- sinoite (N$_2$OSi$_2$): GGA-PBEsol unit cell volume 240.0 Å³, number of atoms in the cell 20